Simulation summary

Formula  Symmetry  Functional  Result
ordered Mg₀.₂₅Zn₀.₇₅Te₀.₂₅Se₀.₇₅  Cm, no. 8  GGA-PBEsol  unit-cell volume (16 atoms) 396.0 Å³
Al₅P₃Sb₂  I4̄m2, no. 119  PET-OMat-S (machine-learned potential)  unit cell volume 485.0 Å³; number of formula units Z 2
Zr3Ga2Ge3Te  Pmmn  r²SCAN  unit cell volume (Z = 2) 349.9 Å³
LiMgBeAl₂PTe₄  P2₁, no. 4  r²SCAN  unit cell volume 532.8 Å³; number of formula units Z 2
Y5SnTe4  I4/m  r2SCAN+rVV10  unit-cell volume 584.6 Å³; number of atoms in the cell 20; volume per atom 29.23 Å³
ordered Ga₀.₅Al₀.₅P₀.₅Sb₀.₅  R3m, no. 160  GGA-PBEsol  cell volume V (hexagonal axes, 12 atoms) 296.8 Å³
Cd₃Mg₄O₇  Imm2, no. 44  GGA-PBEsol  volume of the unit cell 380.6 Å³; number of formula units Z 2
LaFe6Pd2InSb24  R-3  r²SCAN  volume of the conventional unit cell (hexagonal axes) 2344 Å³; number of formula units Z 3; volume per atom 22.98 Å³
Ni₃Pa₂O₈  C2/m, no. 12  r2SCAN+U  cell volume (Z = 2) 316.2 Å³
orthorhombic CaGeO₃ perovskite  -  r2SCAN+D3  unit cell volume (Z = 4) 205.2 Å³
Ti₈Ge₁₅WO₄₈  P1, no. 1  HSE  cell volume (Z = 1) 938.9 Å³
NdB₆  Pm3̄m, no. 221  r²SCAN  volume of the conventional unit cell 71.50 Å³; number of formula units Z 1
HfZr3S6  C2/m  r²SCAN  unit cell volume 406.2 Å³; number of formula units Z 2; volume per atom 20.31 Å³
GaCdBi₂  Fm3̄m, no. 225  HSE12s+SOC  conventional cell volume (16 atoms) 435.8 Å³
PdAuSn₈  C222, no. 21  GGA-PBEsol  volume of the conventional unit cell (20 atoms) 481.9 Å³
MoCuAl  I4mm, no. 107  GGA-PBEsol  cell volume 82.15 Å³; number of atoms in the cell 6; volume per atom 13.69 Å³